formula & symmetry & method & result \\
\hline
SrPtF5 & C2/c & r²SCAN & E above hull 131 meV/atom; cohesive energy per atom 4.28 eV per atom; Fermi-level density of states 0.12 per eV per atom; bare electronic specific heat coefficient γ 2.03 mJ/(mol K²); ρ 5.16 g cm⁻³; formation energy per atom including spin-orbit coupling -2.594 eV per atom \\
TaNi$_4$P$_2$ & P4$_2$/mnm, #136 & r²SCAN & E above hull 2 meV/atom; cohesive energy per atom 5.36 eV per atom; Fermi-level density of states 0.62 per eV per atom; bare electronic specific heat coefficient γ 10.22 mJ/(mol K²); ρ 9.85 g cm⁻³; formation energy per atom including spin-orbit coupling -0.598 eV per atom \\
MnV$_2$Se$_4$S$_2$ & R3m, #160 & r2SCAN+rVV10 & E above hull 134 meV/atom; cohesive energy per atom 4.12 eV per atom; Fermi-level density of states 0.21 per eV per atom; bare electronic specific heat coefficient γ 4.50 mJ/(mol K²); ρ 5.01 g cm⁻³ \\
Fe$_3$Ir & P2/m, #10 & r²SCAN & E above hull 61 meV/atom; cohesive energy per atom 5.38 eV per atom; Fermi-level density of states 0.36 per eV per atom; bare electronic specific heat coefficient γ 3.36 mJ/(mol K²); ρ 11.68 g cm⁻³; formation energy per atom including spin-orbit coupling -0.105 eV per atom \\
BaGa2Ge2 & Cmcm & r²SCAN & E above hull 20 meV/atom; cohesive energy per atom 3.56 eV per atom; Fermi-level density of states 0.11 per eV per atom; bare electronic specific heat coefficient γ 1.30 mJ/(mol K²); ρ 5.80 g cm⁻³ \\
Ca$_4$CuAu & C2/c, #15 & r²SCAN & E above hull 78 meV/atom; cohesive energy per atom 2.90 eV per atom; Fermi-level density of states 0.69 per eV per atom; bare electronic specific heat coefficient γ 9.78 mJ/(mol K²); ρ 3.93 g cm⁻³; formation energy per atom including spin-orbit coupling -0.301 eV per atom \\
LaNiZn & C2/m & r²SCAN & E above hull 0.0 meV/atom; cohesive energy per atom 3.71 eV per atom; Fermi-level density of states 0.62 per eV per atom; bare electronic specific heat coefficient γ 4.35 mJ/(mol K²); ρ 7.31 g cm⁻³ \\
Ba5As9 & Fdd2 & r2SCAN+rVV10 & E above hull 15 meV/atom; cohesive energy per atom 3.79 eV per atom; Fermi-level density of states 0.22 per eV per atom; bare electronic specific heat coefficient γ 7.4 mJ/(mol K²); ρ 5.34 g cm⁻³ \\